BaErCuSe3 (Cmcm) by HSEsol (remark: 4f levels left out) -> calculated minimum direct energy gap 1.96 eV
BiKS2 (R-3m, no. 166), neutral Cu_i, 28-atom supercell, elemental reference states by r2SCAN+D4 -> defect formation energy 2.03 eV
AlF2H2K (P4/mbm, no. 127) by HSE06 -> calculated minimum direct energy gap 6.03 eV
AgMgSb (P4/nmm, no. 129) by r2SCAN -> density 6.15 g/cm3, energy relative to competing phases 118 meV/atom, cohesive energy per atom 2.54 eV atom⁻¹, Fermi-level density of states 0.44 per eV per atom